Simulation summary

Formula; Symmetry; Case; Theory; Result
WTlCsS4; No. 11; -; r2SCAN+rVV10; volume 30 Å³/atom
NiZr3Si3; No. 12; -; HSE; computed band gap 0.0 eV
MgCaSrAsP; No. 36; at 300 K; r2SCAN+rVV10; "lattice thermal conductivity 3.4 W/(m K); isotopically pure lattice thermal conductivity 3.4 W/(m K); lattice thermal conductivity in 100 nm grains 2.3 W/(m K); lattice thermal diffusivity 2.3 mm²/s; isochoric heat capacity 1.50 MJ/(m³ K); heat capacity weighted anharmonic linewidth percent of frequency 1.4"
C13H12Cl3N3Zn; P-1; -; r2SCAN+rVV10; "field gradient Vzz (Zn) -2.62 ×10²¹ V/m²; field gradient's asymmetry (Zn) 0.47; quadrupole coupling size (Zn) 7.72 MHz; highest NQR line (Zn) 2.23 MHz"
MgPtCuIn; F-43m; -; r²SCAN; "electrons per atom (filled shells, Pt 5d) 9.3; band centre from the Fermi level (filled shells, Pt 5d) -3.49 eV; electrons per atom (filled shells, Cu 3d) 9.8; band centre from the Fermi level (filled shells, Cu 3d) -3.19 eV; electrons per atom (filled shells, In 5s) 1.3; band centre from the Fermi level (filled shells, In 5s) -6.65 eV"
Ba4Bi2Cd2O12; No. 8; (010) surface; r²SCAN; surface ionization energy 4.1 eV
AlFeSm3S7; No. 173; -; r²SCAN; "highest phonon frequency 493 cm-1; highest longitudinal phonon frequency at gamma 491 cm-1; mean phonon frequency 205 cm-1; Debye temperature of the mean phonon frequency 393 K; widest phonon gap 68 cm-1; zero point energy 38.1 meV/atom"
CdGe2O2Br2; C2/m; -; r2SCAN+rVV10; "hole mass (harmonic mean over directions) 1.282 m_e; highest zone-centre vibration of the computed cell 536.6 cm⁻¹"
Ruddlesden-Popper rubidium tetrachlorocadmate; -; interstitial Cl (Cl_i); DD-RSH-CAM; "transition level above valence band (+1/0) 2.73 eV; transition level below conduction band (+1/0) 4.25 eV; transition level above valence band (0/-1) 2.78 eV; transition level below conduction band (0/-1) 4.21 eV"
AlCr4B6; No. 65; -; r²SCAN; "log moment slope with log volume 2.68; hydrostatic bulk modulus 227 GPa"
Rh3Dy2Ge5; No. 72; -; r²SCAN; mean interband ε2 from 800 to 2500 nm 30
Pt3IrMg4; No. 123; -; r²SCAN; volume 15 Å³/atom